DFT results

rubidium ferrate(VI) (space group Pnma) was studied in r2SCAN+U, where its density equals 3.78 g/cm³.
Within r2SCAN shifted to the HSE06 gap+SOC, Pb2CdO2I2 (space group C2/m) is found to have a refractive index at long wavelengths of 2.43, an electronic permittivity of 5.92, a refractive index at 589 nm of 2.60, a birefringence at long wavelengths of 0.168, a birefringence at 589 nm of 0.235 and a Abbe number of 10.
Within BLYP, TaMoRuCo4Rh (space group Amm2) is found to have a density of states within about 0.2 eV of the Fermi level of 0.826 states/eV per atom.
Within r2SCAN+rVV10, K3PbCe3S8 (space group R-3m) is found to have a site moments (Ce) of 0.40 μB.
Measurements on CuFeO2 (delafossite, R-3m) find a density of 5.41 g/cm³ (natural mineral). Within r2SCAN+U, copper(I) ferrite (space group Amm2) is found to have a density of 6.07 g/cm³ and an energy above competing phases of 260 meV/atom.
Hg4Se3S (space group Pmn21) was studied in r2SCAN+rVV10 (remark: may be too low, without LO-TO splitting), where its highest phonon frequency equals 256 cm-1.
Within r²SCAN, CaPd(BO3)2 (space group R-3) is found to have a highest polar longitudinal frequency of 1336 cm-1.
CaAgIn5 (space group P4/mmm) was studied in PET-OMat-S (machine-learned potential), where its elastic constant C44 equals 15.76 GPa, its Poisson's ratio (Hill average) equals 0.322, its longitudinal speed of sound in a polycrystal equals 2.951 km/s, its transverse speed of sound in a polycrystal equals 1.512 km/s and its elastic Debye temperature equals 169.9 K.
Ti2Pt2SnGe (space group Pm) was studied in r²SCAN, where its volume equals 18.6 Å³/atom.
SrAu2Sb (space group Cmcm) was studied in r²SCAN, where its states at the Fermi level equals 0.45 per eV per atom.
Holes in Sr3SnSe4 (space group P4/mmm) was studied in r2SCAN+SOC (remark: The undoped crystal's own electrons and holes change the coefficient by 10 μV/K or more up to 10¹⁸ per cm³ at 900 K, and the second set's often at heavier doping and lower temperature too. Those values hang on the gap, and on giving electrons and holes the same relaxation time. r2SCAN usually makes a gap too narrow. HSE06 gives these bands a gap of 0.96 eV), where its highest power factor over relaxation time (300 K) equals 8.5 ×10¹⁰ W/(m K² s), its highest power factor over relaxation time (600 K) equals 15 ×10¹⁰ W/(m K² s) and its highest power factor over relaxation time (900 K) equals 24 ×10¹⁰ W/(m K² s).
Within r2SCAN+SOC, Sc4RuCo (space group I422) (at p = 4 GPa) is found to have a theoretical band gap of 0.00 eV.